With r²SCAN, we obtain for Mn2CrSi (Fm-3m) a hull distance of 142 meV per atom, a cohesion energy of 3.77 eV/atom, a D(EF) of 0.94 per eV per atom, a Sommerfeld parameter γ from the bare DOS at EF of 8.80 mJ/(mol K²) and a crystallographic density Dx of 5.83 g/cm3.